{"formula": "YZnSi", "sg": "P6̄m2, no. 187", "xc": "r²SCAN", "remark": "metallic, and in good metals electrons carry most of the heat", "bulk modulus divided by modulus of rigidity": 1.28, "longitudinal wave speed cL [km s⁻¹]": 6.04, "speed of sound (transverse waves) [km s⁻¹]": 3.74, "mean sound velocity vm [km s⁻¹]": 4.12, "Debye temperature [K]": 455, "lower limit of lattice thermal conductivity [W/mK]": 1.0}
{"formula": "In₃S₂", "sg": "R3̄m, no. 166", "case": "spin-orbit: if heavy", "xc": "linear response in r2SCAN", "EPC constant λ": 0.559}
{"formula": "Rh2AgSn2", "sg": "P4/mbm", "xc": "HSE", "remark": "doubtful: it includes the strain energy of another functional's geometry", "formation enthalpy [eV/atom]": -0.5}
{"formula": "WMoS₄", "sg": "Cmm2, no. 35", "case": "free-standing 2D crystal, 3 monolayers", "xc": "r2SCAN+D3(BJ)", "CBM depth below vacuum [eV]": 4.2}
{"formula": "Sc₅Ni₄Ru", "sg": "P4/mmm, no. 123", "xc": "r²SCAN", "real part of the relative permittivity at 633 nm": -1.2, "optical dielectric constant (imaginary part, 633 nm)": 8.3}
{"formula": "La₄Au₃O₄Cl", "sg": "Amm2, no. 38", "xc": "r2SCAN shifted to the HSE06 gap", "calculated energy difference ΔE (absorption onset minus band gap) [eV]": 0.59, "threshold energy for direct absorption of 10 per micrometer [eV]": 2.12, "photovoltaic efficiency limit of a 0.5 μm film from direct optical transitions [%]": 14.4}
{"formula": "SrIrAl₁₁", "sg": "C2/m, no. 12", "xc": "r²SCAN", "plasma energy ħω_p [eV]": 5.61, "root-mean-square Fermi velocity [×10⁵ m/s]": 7.90, "ρ0λ product [×10⁻¹⁶ Ω m²]": 13.3, "smallest principal plasma frequency [eV]": 4.23, "largest principal plasma frequency [eV]": 6.80, "resistivity–mean free path product along the best axis [×10⁻¹⁶ Ω m²]": 9.31}
{"formula": "Pd₂ScF₈", "sg": "C2/m, no. 12", "xc": "r²SCAN", "slope of ln(magnetic moment) vs. ln(volume)": 0.25, "B [GPa]": 40.5}
{"formula": "Mg2ZrRh4Ge", "sg": "P4/mmm", "xc": "r²SCAN", "imaginary part of the interband dielectric function at 0.5 eV": 37, "imaginary part of the interband dielectric function at 0.75 eV": 31, "imaginary part of the interband dielectric function at 1 eV": 28, "imaginary part of the interband dielectric function at 1.25 eV": 24, "imaginary part of the interband dielectric function at 1.5 eV": 24, "imaginary part of the interband dielectric function at 2 eV": 24}
{"formula": "TiTa4W", "sg": "C2/m", "xc": "r²SCAN", "imaginary part of the interband dielectric function at 3 eV": 17, "imaginary part of the interband dielectric function at 5 eV": 18}
{"formula": "Ga₂SiSe", "sg": "I4̄2d, no. 122", "xc": "r²SCAN", "peak center of the strongest Raman line [cm^-1]": 189, "% of total integrated Raman intensity in the dominant peak": 39, "scattering efficiency of the most intense Raman band [×10⁻⁹ per cm per sr]": 2800, "Raman scattering efficiency integrated over the whole spectrum [×10⁻⁹ per cm per sr]": 7200, "average electronic dielectric constant": 11.05}
{"formula": "Ba₆SbS₄", "sg": "Cmcm, no. 63", "xc": "r2SCAN+rVV10", "elastic tensor component C44 [GPa]": 15.7, "elastic tensor component C55 [GPa]": 21.6, "elastic tensor component C66 [GPa]": 30.7}